{"formula": "HfCuGa", "sg": "P-62m, no. 189", "xc": "hybrid DFT (HSE06)", "unit cell volume [Å³]": 144.5, "number of formula units Z": 3, "volume per atom [Å³]": 16.06}